First-principles data

| formula | space group | functional | result |
|---|---|---|---|
| intermetallic Mn3Co2 | C2/c | PET-OMat-S (machine-learned potential) | unit cell volume (20 atoms) 210.4 Å³ |
| lithium magnesium antimonide Li4MgSb | P6/mmm | PBEsol | volume of the unit cell 110.0 Å³; number of formula units Z 1 |
| SnGeSeTe | Pmmm | r²SCAN | unit cell volume 217.4 Å³; number of formula units Z 2 |
| Ga2TeSe | P-6m2 | rVV10 | volume of the unit cell 228.2 Å³; number of formula units Z 2; volume per atom 28.52 Å³ |
| Au4Ga2Sn4BiSb | P-42m | PBEsol | unit cell volume (Z = 1) 287.2 Å³ |
| ZnBeSi2N4 | Pmn21 | HSE06 | volume of the conventional unit cell (16 atoms) 147.4 Å³ |
| cesium lithium vanadium chloride CsLiV2Cl6 | P-6m2 | r²SCAN+rVV10 | volume of the conventional unit cell 275.1 Å³; number of formula units Z 1 |
| sodium actinium selenide NaAcSe2 | R-3m | PBE0 | unit-cell volume (hexagonal axes) 367.1 Å³; number of formula units Z 3 |
| Ag16Cd7ZrSi8O32 | P1 | r²SCAN | cell volume (64 atoms) 878.7 Å³; volume per atom 13.73 Å³ |
| RbAlSiO4 | P6_3 | PBE | volume of the conventional unit cell 219.5 Å³; number of formula units Z 2 |
| gadolinium tantalum boride GdTaB4 | P6/mmm | r²SCAN | cell volume V (Z = 1) 62.76 Å³ |
| Sb2SiSe7 | P1 | r²SCAN+rVV10 | unit cell volume (Z = 8) 2298 Å³ |